ScGe4Te2 (space group R-3m, no. 166) was studied in r2SCAN meta-GGA, where its volume of the unit cell (hexagonal axes, Z = 6) equals 1131 Å³.

Within r²SCAN+rVV10, MoCl3 (space group Pmmn, no. 59) is found to have a volume of the unit cell of 391.2 Å³ and a number of atoms in the cell of 16.

Within DFT-LDA, Bi2O2Se (space group I4/mmm, no. 139) is found to have a volume of the unit cell of 177.6 Å³ and a number of formula units Z of 2.

Mo2TaSiC4 (space group P3m1, no. 156) was studied in SevenNet-l3i5 (machine-learned potential) (remark: doubtful: it relaxed to a cell whose proportions differ from the given one's by over 8%), where its volume of the unit cell equals 99.05 Å³, its number of formula units Z equals 1 and its volume per atom equals 12.38 Å³.

Within SevenNet-0 (machine-learned potential), PbZrCaSrO6 (space group R3, no. 146) is found to have a volume of the unit cell (hexagonal axes, Z = 3) of 437.9 Å³.

Ru2Al3 (space group I4/mmm) was studied in HSE06 hybrid DFT, where its volume of the unit cell equals 134.1 Å³ and its number of formula units Z equals 2.

Rb2SiF6 (space group Fm-3m, no. 225) was studied in r2SCAN meta-GGA, where its volume of the unit cell (36 atoms) equals 589.7 Å³.

Within mBEEF, Pb2K2Ge2O7 (space group P-3, no. 147) is found to have a volume of the unit cell of 235.5 Å³ and a number of formula units Z of 1.

Pt3YGe (space group P4mm, no. 99) was studied in optB88-vdW, where its volume of the unit cell (Z = 1) equals 95.70 Å³ and its volume per atom equals 19.14 Å³.

Cr3Si-type PtV3 was studied in r2SCAN meta-GGA, where its volume of the unit cell (8 atoms) equals 110.2 Å³ and its volume per atom equals 13.78 Å³.

Within DFT (PBEsol), NaInSe2 (space group R-3m) is found to have a volume of the unit cell (hexagonal axes) of 285.6 Å³ and a number of formula units Z of 3.

Hf2Si4C3Ge3 (space group P3m1, no. 156) was studied in rev-vdW-DF2, where its volume of the unit cell (Z = 1) equals 193.8 Å³.